* rhombohedral Nb$_3$NpRb$_2$O$_{12}$ (space group R$\bar{3}$m): r²SCAN hole mass (in the ab plane) 4.0 m_e, hole mass (along c) 1.9 m_e
* orthorhombic TiSc$_2$O$_5$ (space group Cmcm): r²SCAN hole mass (along c) 0.93 m_e, hole mass (along b) 2.2 m_e, hole mass (along a) 2.9 m_e